Simulation summary

Calculations on tetragonal W2Mo2GeSi7 (space group P4mm, no. 99) with HSE12 yield a near-Fermi-level density of states (DOS, window half-width ≈ 0.4 eV) of 0.048 states/eV per atom.
With HSE03, we obtain for neutral V(Mg) (next to 10 Mg and 2 Y) in hexagonal Mg14YMn (space group P-6m2, no. 187) (32-atom supercell) a near-Fermi-level density of states (DOS, window half-width ≈ 0.4 eV) of 0.453 states/eV per atom, a near-E_F spin polarization of -3.43 % and a total magnetic moment per cell of 9.406 μB.
Calculations on orthorhombic Ti3TaC3 (space group Cmcm, no. 63) with LDA yield a near-Fermi-level density of states (DOS, window half-width ≈ 0.4 eV) of 0.375 states/eV per atom.
Calculations on Mn(Fe) in tetragonal ScCoFeSi2 (space group I-4m2, no. 119) (1 out of 5) with PBEsol yield a near-Fermi-level density of states (DOS, window half-width ≈ 0.4 eV) of 0.654 states/eV per atom, a near-E_F spin polarization of -7.41 %, a total magnetic moment per cell of 1.801 μB and a largest single-site spin moment (m_max) of 1.772 μB.